DFT results

Calculations on Cd2SiO4 [Fd-3m] (carriers: electrons) with a model fitted to full electron-phonon transport (PBEsol, on bands fitted to HSE06's) yield an n-type PF_max (averaged over directions, model fitted to full electron-phonon matrix elements) of 2.9 μW/(cm K²).